Simulation summary

We ran r²SCAN on MgNb₂O₆ (magnesium niobate) (space group No. 136) and found that its electron DOS effective mass is 4.6 m0, its 300 K effective density of conduction-band states NC is 2.5e+20 per cm³, its gap to the next-higher conduction band is 0.54 eV, its hole eff. mass is 2.0 m0, its hole density-of-states effective mass is 2.0 m0 and its hole effective density of states (Nv) at 300 K is 7e+19 per cm³.